Calculations on a Tl-on-Pb substitution in orthorhombic PbUO₄ in Pbcm, #57 (at the chemical potential limit most favorable to the defect) with r2SCAN with HSE06 band edges yield a formation energy (EF = Eg/2) of 0.40 eV. Calculations on the O vacancy in monoclinic Ba₂BiTaO₆ (8j site at (0.03, 0.27, 0.31), most favorable growth conditions for the defect) with r2SCAN with HSE06 band edges (remark: further charges may be stable; The perfect crystal gains by a distortion that a defect or a carrier set off in another calculation, so it is probably unstable at 0 K, and these numbers are for the undistorted form) yield a formation energy (EF = Eg/2) of 1.67 eV. Calculations on a Se-on-P substitution in orthorhombic Ba₂In₅P₅ in Pnma, #62 (growth environment most conducive to this defect, lattice site 4c (0.38, 0.25, 0.51)) with r2SCAN+rVV10 with HSE06 band edges yield a formation energy (EF = Eg/2) of 1.06 eV. With r2SCAN+rVV10 with HSE06 band edges, we obtain for the Sn vacancy in tetragonal MgBeSn₂As₄ in I-4, #82 (2d position, fractional coordinates 0, 0.5, 0.75, optimal growth conditions for forming this defect) (remark: further charges may be stable) a formation energy (EF = Eg/2) of 1.73 eV. Calculations on a C-on-O substitution in trigonal AlSiO₃ in P-31m, #162 (at the chemical potential limit most favorable to the defect) with r2SCAN with HSE06 band edges yield a formation energy (EF = Eg/2) of 4.43 eV. Calculations on Sn on In's site in zinc-blende InP in F-43m (in the growth that favours it most) with r2SCAN+rVV10 with HSE06 band edges (remark: further charges may be stable) yield a formation energy (EF = Eg/2) of -0.06 eV. With r2SCAN with HSE06 band edges, we obtain for O on the F site in monoclinic Pb₂(SO₄)F₂ in C2/c, #15 (at the chemical potential limit most favorable to the defect) a formation energy (EF = Eg/2) of -0.18 eV. Calculations on a Co-on-Mg substitution in orthorhombic Mg₃HgS₄ in Pmn2₁, #31 (at (0, 0.17, 0) on Wyckoff site 2a, growth optimized to form this defect) with r2SCAN with HSE06 band edges yield a formation energy (EF = Eg/2) of 0.27 eV. Calculations on Bi on the Sr site in monoclinic Sr₄Bi₂O₉ in P2₁/c, #14 (position 4e, fractional coordinates 0.16, 0.0, 0.67, with the crystal's decomposition phases as atomic reservoirs) with r2SCAN with HSE06 band edges (remark: further charges may be stable) yield a formation energy (EF = Eg/2) of -1.60 eV. With r2SCAN with HSE06 band edges, we obtain for a Si-on-As substitution in trigonal AgAsTeO₆ in P-31c, #163 (μi fixed by the host's decomposition phases) (remark: further charges may be stable) a formation energy (EF = Eg/2) of 1.24 eV. Calculations on a La-on-Ca substitution in rhombohedral SrCaTeSe in R3m, #160 (at the chemical potential limit most favorable to the defect) with r2SCAN+rVV10 with HSE06 band edges yield a formation energy (EF = Eg/2) of -0.52 eV. Calculations on S on the Se site in monoclinic CuInSeS in Cc, #9 (at the chemical potential limit most favorable to the defect) with r2SCAN with HSE06 band edges yield a formation energy (EF = Eg/2) of 0.05 eV.